At the r2SCAN level, CaLa2GaO in P4/mmm shows a density of states at the Fermi level of 0.47 per eV per atom.
At the r2SCAN level, MnCaBa2N4 in Pbca shows a second-order elastic constant C11 of 128 GPa, a second-order elastic constant C12 of 35.5 GPa, a second-order elastic constant C13 of 36.4 GPa, a second-order elastic constant C22 of 122 GPa, a second-order elastic constant C23 of 46.1 GPa and a second-order elastic constant C33 of 140 GPa.
According to the study of doping limits (r²SCAN, against HSE06's band edges), calcium lanthanum sulfide (CaLa2S4) in I-42d has an n-type doping limit below the conduction band minimum of 0.038 eV and a p-type Fermi-level pinning energy above the valence-band maximum of 1.50 eV.
At the r²SCAN+rVV10 level, ScCoCsSe3 in Cmcm (evaluated at temperature T = 300 K) shows a 50% quantile of the κ_L-weighted phonon frequency distribution of 51 cm-1 and a 90% quantile of the κ_L-weighted phonon frequency distribution of 157 cm-1.